Simulation summary

VAu8 (I4/mmm), (110) surface, 12.3 Å film
functional: r2SCAN meta-GGA
remark: not the ground state
specific surface energy: 0.92 J/m²

K2TeCl6 (P21/c)
functional: r²SCAN+rVV10
root-mean-square displacement of potassium atoms along a at 298 K: 0.231 Å
r.m.s. amplitude of vibration of potassium parallel to the b axis at 298 K: 0.219 Å
rms thermal displacement of K atoms parallel to c at 298 K: 0.210 Å
r.m.s. amplitude of vibration of tellurium parallel to the b axis at 298 K: 0.164 Å
rms thermal displacement of Te atoms parallel to c at 298 K: 0.153 Å